Computed values

## Cu3Ga [P6_3/mmc]
r²SCAN results
r2SCAN plasma frequency: 8.23 eV
r2SCAN resistivity of a square wire of width 8 nm at 300 K: 12.6 μΩ cm
ρ_ph(77 K) from Ziman's formula with r2SCAN: 0.80 μΩ cm
τ_Drude (300 K, r2SCAN): 14.6 fs
r2SCAN phonon-limited TCR at 300 K: 0.358 % per K
maximum-to-minimum directional resistivity ratio from the r²SCAN functional: 1.41

## HfTaN [P3m1], spin-orbit: if heavy
the bands' velocities (r2SCAN, with PBEsol's spin-orbit correction) results
r2SCAN plasma frequency: 3.35 eV

## YPd [Pnma]
r²SCAN results
r2SCAN plasma frequency: 3.80 eV
r2SCAN resistivity of a square wire of width 8 nm at 300 K: 34.4 μΩ cm
ρ_ph(77 K) from Ziman's formula with r2SCAN: 5.23 μΩ cm
τ_Drude (300 K, r2SCAN): 12.6 fs
r2SCAN phonon-limited TCR at 300 K: 0.348 % per K
maximum-to-minimum directional resistivity ratio from the r²SCAN functional: 1.89